DFT results

amorphous ZrO2, Os on Zr's site, mean over sites by DFT-HSE06 (remark: this method failed its lab check; a learned potential made the glass) -> effective on-site correlation energy U at charge +1 1.03 eV, effective on-site correlation energy U at charge 0 0.67 eV, effective on-site correlation energy U at charge -1 0.55 eV